First-principles data

Task: estimate the r²SCAN result for La2MoN3 (lanthanum molybdenum nitride) (space group Immm, no. 71) (remark: metallic, and in good metals electrons carry most of the heat).
Answer: bulk-to-shear modulus ratio 1.93, longitudinal speed of sound 5.99 km s⁻¹, S-wave velocity V_S 3.32 km s⁻¹, average speed of sound 3.70 km s⁻¹, θ_D 438 K and minimum phonon thermal conductivity 1.1 W m-1 K-1